Simulation summary

Within r2SCAN, hexagonal HfS in P63/mmc is found to have a unit-cell volume of 69.52 Å³ and a number of atoms in the cell of 4.
body-centered cubic Ru was studied in GFN1-xTB (tight binding), where its unit-cell volume (2 atoms) equals 30.38 Å³.
orthorhombic Cd3ZnTe4 in Pmm2 was studied in Stillinger-Weber (force field), where its unit-cell volume equals 259.9 Å³ and its number of formula units Z equals 1.
Within r2SCAN, tetragonal Sc2LiCu2 in I4/mmm is found to have a unit-cell volume of 175.2 Å³, a number of atoms in the cell of 10 and a volume per atom of 17.52 Å³.
Within r2SCAN, orthorhombic Sc5Hf5Ge6 in Amm2 is found to have a unit-cell volume of 614.1 Å³ and a number of atoms in the cell of 32.
Within PBEsol, AgGa5 in I4/mcm is found to have a unit-cell volume (Z = 4) of 432.6 Å³.
LaY6Te8 in Fm-3m was studied in r²SCAN+rVV10, where its unit-cell volume (60 atoms) equals 1849 Å³ and its volume per atom equals 30.82 Å³.
V5CN4 in R-3m was studied in PBEsol, where its unit-cell volume (hexagonal axes) equals 255.2 Å³, its number of atoms in the cell equals 30 and its volume per atom equals 8.508 Å³.
Within r2SCAN, TiTaNbC3 in P-3m1 is found to have a unit-cell volume (Z = 2) of 130.2 Å³.
orthorhombic Be2Al5Si2As9 in C222 was studied in HSE06, where its unit-cell volume equals 1520 Å³ and its number of formula units Z equals 4.
trigonal GaGeBi2 in P3m1 was studied in r²SCAN+rVV10, where its unit-cell volume equals 2433 Å³ and its number of formula units Z equals 20.
TaTiW2 in Fm-3m was studied in LAK, where its unit-cell volume (16 atoms) equals 273.6 Å³.
orthorhombic FeAlF5 in Immm was studied in PBEsol, where its unit-cell volume (14 atoms) equals 166.5 Å³.
Within r²SCAN+D3(BJ), monoclinic TiZrSSe3 in Pm is found to have a unit-cell volume of 138.3 Å³ and a number of formula units Z of 1.
monoclinic Sc3Ti3P2As3Sb in Cm was studied in HSE12s, where its unit-cell volume (Z = 2) equals 447.0 Å³.
Within PBEsol, hexagonal ScTaN2 in P63/mmc is found to have a unit-cell volume of 84.29 Å³ and a number of atoms in the cell of 8.